Crystal & Space group & System & Method & Remark & Result & experiment \\
\hline
Be$_{2}$PN$_{3}$ & Cmc2$_{1}$ & interstitial Cu atom (Cu$_{i}$), in the growth that favours it most & r²SCAN with HSE06 band edges & - & formation energy (charge +1, Fermi level at VBM) 3.13 eV & - \\
LaNi$_{2}$GaP & P4/nmm & - & DFT (r2SCAN) & - & nearest-neighbour Ni–P distance 2.26 Å; nearest-neighbour Ni–Ga distance 2.47 Å; nearest-neighbour La–Ni distance 3.08 Å & - \\
Ti$_{3}$Ge & Pmmn & - & DFT (r2SCAN) & With all its spins parallel, the crystal lies 3.6 meV per spin above this order in r2SCAN, which is far less than in the model. So its spins don't follow the model, and none of these values can be relied on & Θ$_{CW}$ -4.0 K & - \\
FePS & P2/m & - & DFT (r2SCAN) & - & ρλ along the worst axis 403 ×10⁻¹⁶ Ω m²; current spin polarization 73 % & - \\
Sc4CBi2N & P-3m1 & - & DFT (r2SCAN) & - & real relative permittivity (n² − k²) at 633 nm 0.17; optical dielectric constant (imaginary part, 633 nm) 12 & - \\
Rh$_{4}$Ni & C2/m & - & DFT (PBEsol) & - & atomic volume 13.0 Å³/atom & - \\
Nb & Fd$\bar{3}$m & - & PBEsol+DMFT & - & calculated E$_{gap}$ 0.00 eV & Nb (phase not stated): band gap = 0 eV (a metal, no gap) \\
Ba$_{2}$Pd$_{6}$AuBi & R$\bar{3}$ & - & DFT (r2SCAN) & - & bare plasma frequency ω$_{pl}$ 1.53 eV; Fermi velocity v$_{F}$ (rms) 3.07 ×10⁵ m/s; resistivity–mean free path product (ρλ) 73.8 ×10⁻¹⁶ Ω m²; lowest Drude plasma frequency 1.25 eV; plasma frequency along the direction where it is highest 1.65 eV; ρλ product along the best axis 67.4 ×10⁻¹⁶ Ω m² & - \\
CoNiCu$_{3}$ & I4mm & - & DFT (PBEsol) & - & v$_{t}$ (polycrystal) 2.927 km/s; Θ$_{D}$ (elastic) 439.5 K & - \\
C$_{13}$H$_{16}$F$_{3}$NO & P$\bar{1}$ & - & r²SCAN+rVV10 & - & electron density-of-states effective mass 5.0 m_e; effective DOS N$_{c}$ (T = 300 K) 2.8e+20 per cm³; ΔE to next CB 0.09 eV; hole effective mass m$_{h}$* 26 m_e; DOS effective mass m*$_{DOS}$ (holes) 11 m_e; effective density of states for holes at room temperature 9.6e+20 per cm³ & - \\
SrCuSi$_{2}$ & Pnma & - & DFT (r2SCAN) & - & lightness in the CIE L*a*b* color space 71; a* 0.00; CIELAB b* 1; CIE 1976 a,b chroma 1 & - \\
Sr$_{2}$BiPtO$_{6}$ & C2/m & - & DFT (r2SCAN) & - & V$_{zz}$(Sr) -7.49 ×10²¹ V/m²; asymmetry parameter η of the Sr EFG tensor 0.52; Sr quadrupolar coupling constant C$_{Q}$ (absolute value) 55.3 MHz; highest Sr NQR frequency 9.01 MHz; V$_{zz}$(Bi) -42.6 ×10²¹ V/m²; asymmetry parameter η of the Bi EFG tensor 0.02 & - \\
amorphous SiAlBO$_{x}$ (Si:Al:B = 42:39:19) & - & - & r²SCAN with HSE06's shift & a learned potential made the glass & calculated Tauc-plot optical bandgap 6.732 eV; refractive index at a wavelength of 633 nm 1.523 & - \\
Fr$_{3}$AlF$_{6}$ & Fm$\bar{3}$m & - & hybrid DFT (HSE06) & - & calculated smallest direct gap 7.80 eV; calculated E$_{g}$ (with SOC) 7.59 eV; calculated lowest direct bandgap including spin-orbit interaction 7.70 eV & - \\
Ba$_{6}$TeSe$_{4}$ & Cmcm & - & r²SCAN+rVV10 & - & average Bader volume per Ba atom 31.7 Å³; average Bader volume per Te atom 59.3 Å³; average Bader volume per Se atom 43.0 Å³ & - \\
C$_{8}$H$_{22}$I$_{6}$N$_{2}$ & P$\bar{1}$ & - & hybrid DFT (HSE06) & - & calculated E$_{gap}$ 2.24 eV & - \\